Calculated properties

crystal & symmetry & theory & result \\
\hline
AgPdC2O6 & P-1, No. 2 & DFT-r2SCAN & ratio of bulk to shear moduli (K/G) 3.14; longitudinal acoustic velocity 4.92 km/s; transverse sound velocity 2.33 km/s; vm 2.62 km/s; Debye temperature (ΘD) 348 K; minimum phonon thermal conductivity 1.1 W m-1 K-1 \\
V3SrNa2O9 & P2_1/c, No. 14 & r²SCAN+U & V 3d orbital occupancy per atom 3.0; DOS-weighted average of E − E_VBM over occupied V 3d states -4.29 eV; O 2p orbital occupancy per atom 4.9; DOS-weighted average of E − E_VBM over occupied O 2p states -3.50 eV \\